First-principles data

Crystal  Symmetry  Method  net spin moment [Bohr magnetons per atom]
orthorhombic CaPtGa4  Cmcm  r²SCAN  0.00